DFT results

compound  symmetry  method  result
ZnAl2I8  C2/m, no. 12  r²SCAN+rVV10  unit cell volume 847.9 Å³; number of formula units Z 2; volume per atom 38.54 Å³
GaB3N2As2  P-6m2, no. 187  rev-vdW-DF2  unit cell volume (8 atoms) 137.3 Å³; volume per atom 17.16 Å³
C6O6N3I3  C2/c, no. 15  r²SCAN+D4  unit-cell volume (Z = 4) 1363 Å³
Ba3Ge2N2  P21/m  r2SCAN  unit cell volume 364.3 Å³; number of formula units Z 2
Li2CuW2O8  P-1, no. 2  r²SCAN+U  volume of the conventional unit cell (13 atoms) 139.0 Å³
KNa2CrO4  I-42m, no. 121  r²SCAN+U  cell volume 236.3 Å³; number of atoms in the cell 16
RuCoAl2  P21  PET-OMat-S (machine-learned potential)  unit-cell volume 105.5 Å³; number of atoms in the cell 8; volume per atom 13.19 Å³
AuInAl  F-43m, no. 216  SCAN  volume of the conventional unit cell (12 atoms) 243.7 Å³
MgTiNbSn  Pmmm, no. 47  r2SCAN  unit cell volume 152.2 Å³; number of formula units Z 2
cubic SrF2  Fm-3m  PBEsol  unit cell volume 191.9 Å³; number of atoms in the cell 12; volume per atom 15.99 Å³
SrPd  R-3m, no. 166  PBEsol  volume of the conventional unit cell (hexagonal axes) 393.0 Å³; number of atoms in the cell 12
Hg2Zn4Se3Te3  P3m1, no. 156  RPBE+D4+SOC  conventional cell volume (12 atoms) 327.0 Å³; volume per atom 27.25 Å³
Ca3LaNi8  R3m, no. 160  r2SCAN  unit cell volume (hexagonal axes, Z = 3) 552.3 Å³
L12 Fe3Ni  Pm-3m  r2SCAN  unit cell volume (4 atoms) 46.56 Å³
ordered Sc0.4In0.2Ga0.4N  C2/m, no. 12  PET-OMAD-S (machine-learned potential)  unit cell volume 216.8 Å³; number of atoms in the cell 20
PdIn2GeTe5  P3m1  r²SCAN+rVV10  volume of the conventional unit cell (9 atoms) 243.6 Å³